SrPb2PuO6 [C2/m] / r2SCAN+U / shortest Pu–O bond length: 1.87 Å / shortest Pb–O bond length: 2.36 Å / shortest Sr–O bond length: 2.49 Å
AlO(NO3) [I-4] / r2SCAN+rVV10 / formation energy from the elements: -1.49 eV per atom
Ti6CoBi2 [P-62m] / r2SCAN meta-GGA / magnetization M: 0.00 μ_B/atom
C32H28Co3N6O10 [P-1] / r2SCAN+rVV10 / saturation magnetization: 0.045 T